Simulation summary

| Crystal | Space group | Functional | Result |
|---|---|---|---|
| argentous fluoride (AgF) | P6₃/mmc | HSE06+SOC | intrinsic σ/τ at 900 K 0.0024 ×10¹⁸ per Ω m s |
| MoCo₂B₄ | Immm | r2SCAN | principal EFG component V_zz at the Mo site 3.08 ×10²¹ V/m²; EFG asymmetry parameter η at the Mo site 0.83; Mo NQCC (absolute value) 1.64 MHz; highest NQR transition frequency for Mo 0.445 MHz; principal EFG component V_zz at the Co site 1.88 ×10²¹ V/m²; EFG asymmetry parameter η at the Co site 0.43 |